DFT results

| formula | symmetry | functional | result |
|---|---|---|---|
| Sr2Rh3CuAs4 | P-4m2, No. 115 | DFT-r2SCAN | average volume of strontium atoms by Bader partitioning 17.5 Å^3; average volume of rhodium atoms by Bader partitioning 19.5 Å^3; average volume of copper atoms by Bader partitioning 14.5 Å^3; average volume of arsenic atoms by Bader partitioning 20.1 Å^3 |
| HfMoAs4 | Cm | DFT-r2SCAN | average volume of hafnium atoms by Bader partitioning 13.3 Å^3; average volume of molybdenum atoms by Bader partitioning 14.4 Å^3; average volume of arsenic atoms by Bader partitioning 20.6 Å^3 |
| NiPt | Pm | DFT-r2SCAN | average volume of nickel atoms by Bader partitioning 10.4 Å^3; average volume of platinum atoms by Bader partitioning 16.2 Å^3 |
| CsPb(BF4)3 | Cm | DFT-r2SCAN | average volume of cesium atoms by Bader partitioning 39.8 Å^3; average volume of lead atoms by Bader partitioning 19.8 Å^3; average volume of boron atoms by Bader partitioning 1.0 Å^3; average volume of fluorine atoms by Bader partitioning 15.5 Å^3 |
| Zr10In3Bi3 | P-62m | DFT-r2SCAN | average volume of zirconium atoms by Bader partitioning 19.2 Å^3; average volume of indium atoms by Bader partitioning 28.8 Å^3; average volume of bismuth atoms by Bader partitioning 31.6 Å^3 |
| Sr2Cu4GaSi3 | P-4m2 | DFT-r2SCAN | average volume of strontium atoms by Bader partitioning 17.2 Å^3; average volume of copper atoms by Bader partitioning 16.0 Å^3; average volume of gallium atoms by Bader partitioning 17.4 Å^3; average volume of silicon atoms by Bader partitioning 19.8 Å^3 |
| Na5PbO5 | C2/m, No. 12 | DFT-r2SCAN | average volume of sodium atoms by Bader partitioning 8.9 Å^3; average volume of lead atoms by Bader partitioning 14.3 Å^3; average volume of oxygen atoms by Bader partitioning 18.2 Å^3 |